We ran r2SCAN+rVV10 on an InNbO$_{4}$(010)/Ba$_{2}$PCl(0001) junction and found that its interface separation energy is 0.602 J/m^2, its shortest nearest-neighbour distance across the interface is 2.45 Å and its interfacial dipole energy is -0.455 eV.

We ran r2SCAN+rVV10 on a ThOTe(001)/GaAs(100) junction and found that its interface separation energy is 0.503 J/m^2, its shortest nearest-neighbour distance across the interface is 2.94 Å and its interfacial dipole energy is -0.202 eV.

We ran r2SCAN+rVV10 on a ZrSiO$_{4}$(110)/Ba$_{5}$Sb$_{4}$(001) junction and found that its interface separation energy is 0.77 J/m^2, its shortest nearest-neighbour distance across the interface is 2.61 Å and its interfacial dipole energy is 1.43 eV.

We ran r2SCAN+rVV10 on Ni(111) on InTaO4(010) (wolframite structure) (remark: this method failed a lab check: a work of adhesion's change between two substrates) and found that its work of interfacial separation per unit area is 1.72 J/m^2, its W$_{ad}$ (capped at 2γ_metal) is 1.72 J/m^2 and its contact angle is 108 degrees.

We ran r2SCAN+rVV10 on a NbIr(101)/Cu(110) junction, lattice match 4 and found that its interface separation energy is 3.69 J/m^2, its shortest nearest-neighbour distance across the interface is 2.47 Å and its junction contact potential is -0.112 eV.

We ran r2SCAN+rVV10 on an YB$_{6}$(110)/ThOS(001) junction (remark: this method failed a lab check: work of separation) and found that its interface separation energy is 0.939 J/m^2.

When a GeSe(001)/HfGeTe$_{4}$(010) junction is calculated with r2SCAN+rVV10, the interface separation energy is 0.209 J/m^2, the shortest nearest-neighbour distance across the interface is 2.96 Å and the interfacial dipole energy is 0.0437 eV.

We ran r2SCAN+rVV10 on a CuAl$_{2}$(101)/AlN(10-10) junction (remark: this method failed a lab check: work of separation) and found that its interface separation energy is 2.02 J/m^2.

When Pd(111)/Sn-terminated CaSnO$_{3}$(010) is calculated with r2SCAN+rVV10 (remark: this method failed a lab check: a work of adhesion's change between two substrates), the work of interfacial separation per unit area is 1.89 J/m^2, the W$_{ad}$ (capped at 2γ_metal) is 1.89 J/m^2 and the contact angle is 90 degrees.

We ran r2SCAN+rVV10 on a Rh$_{2}$P(111)/MgBe$_{2}$N$_{2}$(0001) junction (remark: this method failed a lab check: work of separation) and found that its interface separation energy is 1.06 J/m^2.

When a SiGe(110)/Sb$_{2}$AsS$_{2}$(20-1) junction is calculated with r2SCAN+rVV10, the interface separation energy is 0.75 J/m^2, the shortest nearest-neighbour distance across the interface is 2.16 Å and the interfacial dipole energy is 0.47 eV.

When C2/m As2Te3(001) on I41/a ZrGeO4(103) is calculated with r2SCAN+rVV10, the interface separation energy is 0.56 J/m^2, the shortest nearest-neighbour distance across the interface is 1.82 Å and the interfacial dipole energy is 0.34 eV.

We ran r2SCAN+rVV10 on Fm-3m Al(100) on F-43m AlP(100), fit 2 (remark: this method failed a lab check: work of separation) and found that its interface separation energy is 1.49 J/m^2.

We ran r2SCAN+rVV10 on a Ti$_{3}$Al(0001)/Sb$_{2}$Te$_{2}$Se(0001) junction (remark: this method failed a lab check: work of separation) and found that its interface separation energy is 1.43 J/m^2.

When Ni(001)/quartz-type GeO$_{2}$(0001) is calculated with r2SCAN+rVV10 (remark: this method failed a lab check: a work of adhesion's change between two substrates), the work of interfacial separation per unit area is 1.30 J/m^2, the W$_{ad}$ (capped at 2γ_metal) is 1.30 J/m^2 and the contact angle is 124 degrees.

When a Pd(100)/SrSnO$_{3}$(010) junction is calculated with r2SCAN+rVV10 (remark: this method failed a lab check: work of separation), the interface separation energy is 1.93 J/m^2.

When F-43m InSb(110) on P-4m2 CdZnTe2(112) [zincblende (110)], fit 2 is calculated with r2SCAN+rVV10, the interface separation work (W$_{sep}$) is 0.91 J/m^2, the smallest atom-to-atom distance between the two slabs is 2.62 Å and the dipole at the interface is -0.18 eV.

We ran r2SCAN+rVV10 on Pm-3m TiRu(110) on I4/mmm TaNi2(112), fit 3 and found that its interface separation energy is 4.91 J/m^2, its shortest nearest-neighbour distance across the interface is 2.34 Å and its junction contact potential is 0.0811 eV.

When Fddd TiGe2(010) on C2/m Ga4GeO8(20-1) is calculated with r2SCAN+rVV10 (remark: this method failed a lab check: work of separation), the interface separation energy is 0.961 J/m^2.

We ran r2SCAN+rVV10 on an OsAs$_{2}$(101)/Si(100) junction and found that its interface separation energy is 2.40 J/m^2, its shortest nearest-neighbour distance across the interface is 2.36 Å and its interfacial dipole energy is -0.0271 eV.

When a Ni$_{3}$P(101)/Ga$_{2}$AsP(100) [zincblende (110)] junction is calculated with r2SCAN+rVV10 (remark: this method failed a lab check: work of separation), the interface separation energy is 2.09 J/m^2.

When an AlInN$_{2}$(110) [wurtzite (10-10)]/monoclinic HfO$_{2}$(10-1) junction is calculated with r2SCAN+rVV10, the interface separation energy is 2.43 J/m^2, the shortest nearest-neighbour distance across the interface is 1.81 Å and the interfacial dipole energy is -0.50 eV.

When an AgScO$_{2}$(0001)/NaErS$_{2}$(10-14) junction is calculated with r2SCAN+rVV10, the interface separation energy is 1.27 J/m^2, the shortest nearest-neighbour distance across the interface is 2.33 Å and the interfacial dipole energy is -0.21 eV.

We ran r2SCAN+rVV10 on a cubic SrZrO$_{3}$(100)/BaCu$_{2}$O$_{2}$(001) junction and found that its interface separation energy is 2.52 J/m^2, its shortest nearest-neighbour distance across the interface is 1.99 Å and its interfacial dipole energy is 0.66 eV.